Calculated properties

According to DFT-HSE06, rhombohedral barium calcium selenide Ba4CaSe5 (R-3m, No. 166) has a theoretical band gap of 2.71 eV.
At the DFT-HSE06 level, rhombohedral magnesium lanthanum bismuth oxide Mg2LaBiO6 (R-3, No. 148) (remark: without LO-TO splitting) shows a top optical phonon of 658 cm-1.
According to r2SCAN+rVV10 and r2SCAN, tetragonal BaHI (barium hydride iodide) (P4/nmm, No. 129) has a mean longitudinal polar phonon of 35 meV.
At the PBEsol+DMFT level, tetragonal intermetallic PdNiSn2 (P4mm, No. 99) shows a largest lasting moment of a d shell in the paramagnet of 0.033 μB, a largest instantaneous moment of a d shell of 0.952 μB and a mass enhancement of the quasiparticles of 1.141.